First-principles data

According to SCAN, LuCo [Pm-3m] has a magnetic moment per atom of 0.3 μ_B/atom.
According to r2SCAN, Lu$_{2}$Ni$_{17}$ intermetallic [P6$_{3}$/mmc, hexagonal] has a magnetic moment per atom of 0.5 μ_B/atom. As measured, it has a saturation moment per atom of 0.263 μB (possible nickel contamination, not corrected).
At the r2SCAN+U level, Rb2NaMnO4 [P21/m] shows a magnetic moment per atom of 0.2 μ_B/atom.
At the r2SCAN level, Ag$_{2}$MgSnTe$_{4}$ (silver magnesium tin telluride) [I-42m, tetragonal] shows a magnetic moment per atom of 0.0 μ_B/atom.
At the r2SCAN level, Ta$_{4}$MnRu$_{3}$ intermetallic [Pmmm, orthorhombic] shows a magnetic moment per atom of 0.0 μ_B/atom.
At the r2SCAN level, MnPt$_{4}$Co$_{4}$ intermetallic [I4/mmm, tetragonal] shows a magnetic moment per atom of 1.4 μ_B/atom.
At the r2SCAN level, Nd$_{2}$MnReSn$_{2}$ intermetallic [P-4m2, tetragonal] (remark: doubtful) shows a magnetic moment per atom of 1.6 μ_B/atom.
At the PBEsol+U+SOC level, DyAgSe$_{2}$ (dysprosium silver selenide) [R-3m, rhombohedral] shows a magnetic moment per atom of 1.2 μ_B/atom.
At the r2SCAN level, IrCo$_{5}$Ni intermetallic [I4mm, tetragonal] shows a magnetic moment per atom of 1.5 μ_B/atom.
According to PBEsol, DyPdAgZn intermetallic [F-43m, cubic] (remark: 4f moments left out) has a magnetic moment per atom of 0.0 μ_B/atom.
According to v2-sregTM, a (0001) slab of MgNi$_{3}$ intermetallic [P6$_{3}$/mmc, hexagonal] (8.2 Å thick layer) has a magnetic moment per atom of 0.4 μ_B/atom.
According to r2SCAN+rVV10, TiNb$_{2}$Te$_{6}$ (titanium niobium telluride) [C2/m, monoclinic] has a magnetic moment per atom of 0.1 μ_B/atom.
At the vdW-DF2 level, Hf2 S2 Se4 V1 [Cm, monoclinic] ((001) plane strained biaxially by +1%) shows a magnetic moment per atom of 0.1 μ_B/atom.
According to r2SCAN, Ga$_{4}$Al$_{2}$O$_{9}$ (gallium aluminum oxide) [P-1, triclinic] has a magnetic moment per atom of 0.0 μ_B/atom.
At the TPSS level, Ni2MnGa [Fm-3m] shows a magnetic moment per atom of 1.0 μ_B/atom. In experiments on it, the saturation moment per atom is 1.05 μB.
At the r2SCAN level, MgCrO$_{4}$ (magnesium chromate(VI)) [R-3c, rhombohedral] shows a magnetic moment per atom of 0.0 μ_B/atom.
According to r2SCAN+rVV10, YPtTiTe$_{5}$ (yttrium platinum titanium telluride) [P-3m1, trigonal] (remark: the magnetic order is undecided) has a magnetic moment per atom of 0.0 μ_B/atom.
At the r2SCAN level, Zr$_{2}$Ir$_{5}$AlB$_{2}$ (zirconium iridium aluminum boride) [P4/mbm, tetragonal] shows a magnetic moment per atom of 0.0 μ_B/atom.
At the r2SCAN level, MnPd$_{5}$Pt$_{2}$ intermetallic [Pbam, orthorhombic] shows a magnetic moment per atom of 0.0 μ_B/atom.
At the r2SCAN+rVV10 level, YCu$_{5}$S$_{4}$ (yttrium copper sulfide) [Pna2$_{1}$, orthorhombic] shows a magnetic moment per atom of 0.0 μ_B/atom.
According to r2SCAN+U, Fr$_{2}$KMoF$_{6}$ (francium potassium molybdenum fluoride) [Fm-3m, cubic] has a magnetic moment per atom of 0.3 μ_B/atom.
According to r2SCAN+rVV10, Cs2CoMnS4 [Fddd] has a magnetic moment per atom of 0.0 μ_B/atom.
At the r2SCAN level, HfGa2Al [I-4m2] shows a magnetic moment per atom of 0.0 μ_B/atom.
At the r2SCAN level, MnFe$_{2}$Pd intermetallic [P4/mmm, tetragonal] shows a magnetic moment per atom of 2.5 μ_B/atom.